First-principles data

r2SCAN+rVV10 gives WMoTe₄ (Pmn2₁) a unit cell volume of 314.4 Å³, a number of formula units Z of 2 and a volume per atom of 26.20 Å³.